{"compound": "Sr2ScSbO6(001) surface", "space_group": "P2_1/c", "system": "terminated by Sr2O2 over 2 O, from the bulk band edges", "method": "DFT (r2SCAN)", "surface electron affinity χ [eV]": -0.13}
{"compound": "Zr3Ir2Zn3", "space_group": "P-62m", "method": "DFT (r2SCAN)", "Zr 4d orbital occupancy per atom": 3.3, "E_F-referenced center of mass of the occupied Zr 4d partial DOS [eV]": -2.65, "Ir 5d orbital occupancy per atom": 8.1, "E_F-referenced center of mass of the occupied Ir 5d partial DOS [eV]": -3.32, "Zn 3d orbital occupancy per atom": 10, "E_F-referenced center of mass of the occupied Zn 3d partial DOS [eV]": -7.30}
{"compound": "CsRbLi2S2", "space_group": "P4mm", "method": "SG4", "atomic volume [Å3/atom]": 24.2}
{"compound": "Mg2Fe3As", "space_group": "R-3m", "method": "DFT (r2SCAN)", "ħω_p [eV]": 2.55, "√⟨v_F²⟩ [×10⁵ m/s]": 2.05, "product of resistivity and mean free path [×10⁻¹⁶ Ω m²]": 17.4, "ω_p,min [eV]": 2.16, "ħω_p (max) [eV]": 2.73, "ρ_0λ along the best axis [×10⁻¹⁶ Ω m²]": 14.8}